- LaCuO3 in R-3c: r²SCAN net magnetic moment 0.00 μB/formula unit
- Y3TaN4 in #65: PBEsol net magnetic moment 0.00 μB/formula unit
- KNaCaSiS4 in Cc: HSE06 net magnetic moment 0.00 μB/formula unit
- TlCuO2 in #63: vdW-DF-cx net magnetic moment 0.00 μB/formula unit